First-principles data

GeNbCl5F3 (P-1, #2) by G0W0 with the Bethe-Salpeter equation (from r²SCAN) -> calculated G0W0+BSE optical gap 1.84 eV, energy of the lowest-lying direct excitonic state at the G₀W₀+BSE level 1.87 eV, lowest singlet exciton binding energy based on G0W0 quasiparticle energies 2.50 eV